formula	symmetry	method	remark	result
PtCu2	R32, No. 155	vdW-DF	-	unit cell volume (hexagonal axes, 18 atoms) 256.3 Å³
CuAuPt2	P4/mmm, No. 123	LDA	-	unit cell volume 57.31 Å³; number of atoms in the cell 4
Tl2NiMnO6	P21/c	r2SCAN+U	-	unit cell volume 219.8 Å³; number of formula units Z 2; volume per atom 10.99 Å³
Pr2NF3	C2/m, No. 12	r²SCAN	-	unit cell volume 386.2 Å³; number of formula units Z 4; volume per atom 16.09 Å³
ordered Ga0.5Al0.5P	R-3m, No. 166	PET-OMAD-S (machine-learned potential)	-	unit cell volume (hexagonal axes) 492.9 Å³; number of atoms in the cell 24
Cu8Al4CrGeO14	Cm	r2SCAN+U	-	unit cell volume 581.8 Å³; number of atoms in the cell 56; volume per atom 10.39 Å³
ZrMg2O4	Imma, No. 74	r2SCAN+D3(BJ)	-	unit cell volume 327.7 Å³; number of formula units Z 4
Co2NiBaCl8	P-3, No. 147	r2SCAN+U	-	unit cell volume 286.7 Å³; number of atoms in the cell 12
RbBe4As3	P4/mmm	PET-MAD-S 1.6 (machine-learned potential)	-	unit cell volume 142.9 Å³; number of atoms in the cell 8; volume per atom 17.86 Å³
Cr4Ti5SiO18	P-1	r2SCAN+U	-	unit cell volume (28 atoms) 279.7 Å³
Bi2OSe2	P4/nmm, No. 129	vdW-DF3-opt2	-	unit cell volume 241.9 Å³; number of formula units Z 2
HfSi2N4	I-42d, No. 122	GFN1-xTB (tight binding)	doubtful: it relaxed to a cell whose proportions differ from the given one's by over 8%	unit cell volume 323.5 Å³; number of formula units Z 4
GaPd2	Pnma, No. 62	HSE06+D3	-	unit cell volume (Z = 4) 167.0 Å³
CdCu2GeSTe3	Cm, No. 8	HSE	-	unit cell volume (Z = 2) 423.4 Å³
Pd4GeSi	P-6m2, No. 187	r²SCAN	-	unit cell volume 87.28 Å³; number of formula units Z 1; volume per atom 14.55 Å³
Pt2PdRu	P4/mmm, No. 123	r²SCAN	-	unit cell volume (4 atoms) 58.88 Å³
Ga4La5	C2/m, No. 12	r²SCAN	-	unit cell volume 515.0 Å³; number of formula units Z 2
α-scandium	-	vdW-DF2	-	unit cell volume 49.94 Å³; number of atoms in the cell 2
PdBa2Se	R-3m, No. 166	r²SCAN	-	unit cell volume (hexagonal axes, Z = 3) 428.1 Å³; volume per atom 35.68 Å³
AgPd4La2P3	P-4m2, No. 115	r²SCAN	-	unit cell volume (10 atoms) 185.9 Å³
Co3IrGeSi3	R3, No. 146	GGA-PBEsol	-	unit cell volume (hexagonal axes, Z = 3) 278.9 Å³
Ti4CaO9	P4, No. 75	r²SCAN	-	unit cell volume 156.8 Å³; number of atoms in the cell 14; volume per atom 11.20 Å³
half-Heusler NiYSb	-	GGA-PBE	-	unit cell volume (Z = 4) 257.6 Å³
CdPbO2	Pmma, No. 51	vdW-DF-cx	doubtful: it relaxed to a cell whose proportions differ from the given one's by over 8%	unit cell volume (Z = 2) 124.3 Å³